DFT results

1. Hf2CuIn (space group P4/mmm): r2SCAN mean atomic volume 18.9 Å³/atom
2. Tl2LuSc5Te10 (space group C2/m): HSE06 mean atomic volume 33.3 Å³/atom